Task: estimate the HSE result for mobile holes (h⁺) in BaIn₂O₄ (#14).
Answer: Seebeck coefficient at 300 K (doping 1e+18 per cm³) 658 μV/K, Seebeck coefficient at 300 K (doping 1e+19 per cm³) 459 μV/K, Seebeck coefficient at 300 K (doping 1e+20 per cm³) 258 μV/K and Seebeck coefficient at 300 K (doping 1e+21 per cm³) 40 μV/K

Q: What does HSE give for electrons as charge carriers in Ba₂PrSbO₆ (#225)?
A: The Seebeck coefficient at 300 K (doping 1e+18 per cm³) is -363 μV/K, the Seebeck coefficient at 300 K (doping 1e+19 per cm³) is -177 μV/K, the Seebeck coefficient at 300 K (doping 1e+20 per cm³) is -56 μV/K and the Seebeck coefficient at 300 K (doping 1e+21 per cm³) is -42 μV/K.

Q: What does HSE06+SOC give for mobile holes (h⁺) in Li₂MgBr₄ (#65)?
A: The Seebeck coefficient at 300 K (doping 1e+18 per cm³) is 649 μV/K, the Seebeck coefficient at 300 K (doping 1e+19 per cm³) is 451 μV/K, the Seebeck coefficient at 300 K (doping 1e+20 per cm³) is 259 μV/K and the Seebeck coefficient at 300 K (doping 1e+21 per cm³) is 98 μV/K.

Q: What does r²SCAN+SOC give for electrons as charge carriers in Pb₆S₅ (#12) (remark: The undoped crystal's own electrons and holes change the coefficient by 10 μV/K or more up to 10²¹ per cm³ at 300 K, up to 10²¹ at 600 K and up to 10²¹ at 900 K, and the second set's often at heavier doping and lower temperature too. Those values hang on the overlap, and on giving electrons and holes the same relaxation time. r2SCAN can close a real gap. HSE06 gives these bands no gap)?
A: The Seebeck coefficient at 300 K (doping 1e+18 per cm³) is -16 μV/K, the Seebeck coefficient at 300 K (doping 1e+19 per cm³) is -17 μV/K, the Seebeck coefficient at 300 K (doping 1e+20 per cm³) is -32 μV/K and the Seebeck coefficient at 300 K (doping 1e+21 per cm³) is -41 μV/K.

Q: What does r²SCAN+SOC give for electrons as charge carriers in InGa₂N₃ (#9)?
A: The Seebeck coefficient at 300 K (doping 1e+18 per cm³) is -226 μV/K, the Seebeck coefficient at 300 K (doping 1e+19 per cm³) is -79 μV/K and the Seebeck coefficient at 300 K (doping 1e+20 per cm³) is -23 μV/K.

Task: estimate the r²SCAN+SOC result for mobile holes (h⁺) in Cu₂HgSnSe₄ (#31) (remark: The undoped crystal's own electrons and holes change the coefficient by 10 μV/K or more up to 10¹⁹ per cm³ at 300 K, up to 10²⁰ at 600 K and up to 10²⁰ at 900 K, and the second set's often at heavier doping and lower temperature too. Those values, of which some even have their sign reversed, hang on the gap, and on giving electrons and holes the same relaxation time. r2SCAN can close a real gap).
Answer: Seebeck coefficient at 300 K (doping 1e+18 per cm³) -68 μV/K, Seebeck coefficient at 300 K (doping 1e+19 per cm³) 39 μV/K, Seebeck coefficient at 300 K (doping 1e+20 per cm³) 155 μV/K and Seebeck coefficient at 300 K (doping 1e+21 per cm³) 63 μV/K

Task: estimate the HSE06+SOC result for electrons as charge carriers in double perovskite Ba₂ScTaO₆.
Answer: Seebeck coefficient at 300 K (doping 1e+18 per cm³) -528 μV/K, Seebeck coefficient at 300 K (doping 1e+19 per cm³) -332 μV/K, Seebeck coefficient at 300 K (doping 1e+20 per cm³) -161 μV/K and Seebeck coefficient at 300 K (doping 1e+21 per cm³) -63 μV/K

Q: What does HSE06+SOC give for electrons as charge carriers in ZnInAlTeSe₃ (#1)?
A: The Seebeck coefficient at 300 K (doping 1e+18 per cm³) is -280 μV/K, the Seebeck coefficient at 300 K (doping 1e+19 per cm³) is -111 μV/K and the Seebeck coefficient at 300 K (doping 1e+20 per cm³) is -40 μV/K.

Q: What does r²SCAN+SOC give for mobile holes (h⁺) in In₂Te₂S (#44)?
A: The Seebeck coefficient at 300 K (doping 1e+18 per cm³) is 417 μV/K, the Seebeck coefficient at 300 K (doping 1e+19 per cm³) is 235 μV/K, the Seebeck coefficient at 300 K (doping 1e+20 per cm³) is 121 μV/K and the Seebeck coefficient at 300 K (doping 1e+21 per cm³) is 61 μV/K.

Q: What does r²SCAN+SOC give for mobile holes (h⁺) in Ga₂Te₃ (#109) (remark: The undoped crystal's own electrons and holes change the coefficient by 10 μV/K or more up to 10¹⁸ per cm³ at 900 K, and the second set's often at heavier doping and lower temperature too. Those values hang on the gap, and on giving electrons and holes the same relaxation time. r2SCAN usually makes a gap too narrow. HSE06 gives these bands a gap of 1.41 eV)?
A: The Seebeck coefficient at 300 K (doping 1e+18 per cm³) is 383 μV/K, the Seebeck coefficient at 300 K (doping 1e+19 per cm³) is 199 μV/K, the Seebeck coefficient at 300 K (doping 1e+20 per cm³) is 83 μV/K and the Seebeck coefficient at 300 K (doping 1e+21 per cm³) is 35 μV/K.

Task: estimate the r²SCAN+SOC result for electrons as charge carriers in CaSn(BO₃)₂ (#148).
Answer: Seebeck coefficient at 300 K (doping 1e+18 per cm³) -453 μV/K, Seebeck coefficient at 300 K (doping 1e+19 per cm³) -260 μV/K, Seebeck coefficient at 300 K (doping 1e+20 per cm³) -98 μV/K and Seebeck coefficient at 300 K (doping 1e+21 per cm³) -31 μV/K

Q: What does r²SCAN+SOC give for electrons as charge carriers in BaLa₂TiN₄ (#63)?
A: The Seebeck coefficient at 300 K (doping 1e+18 per cm³) is -465 μV/K, the Seebeck coefficient at 300 K (doping 1e+19 per cm³) is -277 μV/K, the Seebeck coefficient at 300 K (doping 1e+20 per cm³) is -134 μV/K and the Seebeck coefficient at 300 K (doping 1e+21 per cm³) is -37 μV/K.

Q: What does r²SCAN+SOC give for electrons as charge carriers in kesterite Ag₂ZnSnTe₄ (remark: The undoped crystal's own electrons and holes change the coefficient by 10 μV/K or more up to 10¹⁸ per cm³ at 600 K and up to 10¹⁹ at 900 K, and the second set's often at heavier doping and lower temperature too. Those values hang on the gap, and on giving electrons and holes the same relaxation time. r2SCAN usually makes a gap too narrow. HSE06 gives these bands a gap of 0.69 eV)?
A: The Seebeck coefficient at 300 K (doping 1e+18 per cm³) is -183 μV/K, the Seebeck coefficient at 300 K (doping 1e+19 per cm³) is -126 μV/K and the Seebeck coefficient at 300 K (doping 1e+20 per cm³) is -64 μV/K.

Task: estimate the HSE06+SOC result for electrons in LiInS2 (Pna21).
Answer: Seebeck coefficient at 300 K (doping 1e+18 per cm³) -352 μV/K, Seebeck coefficient at 300 K (doping 1e+19 per cm³) -167 μV/K and Seebeck coefficient at 300 K (doping 1e+20 per cm³) -48 μV/K

Q: What does HSE06+SOC give for holes in BiCuMo2O8 (P1)?
A: The Seebeck coefficient at 300 K (doping 1e+18 per cm³) is 707 μV/K, the Seebeck coefficient at 300 K (doping 1e+19 per cm³) is 509 μV/K, the Seebeck coefficient at 300 K (doping 1e+20 per cm³) is 311 μV/K and the Seebeck coefficient at 300 K (doping 1e+21 per cm³) is 116 μV/K.

Q: What does HSE06+SOC give for mobile holes (h⁺) in IrTaO₄ (#109)?
A: The Seebeck coefficient at 300 K (doping 1e+18 per cm³) is 612 μV/K, the Seebeck coefficient at 300 K (doping 1e+19 per cm³) is 414 μV/K, the Seebeck coefficient at 300 K (doping 1e+20 per cm³) is 224 μV/K and the Seebeck coefficient at 300 K (doping 1e+21 per cm³) is 78 μV/K.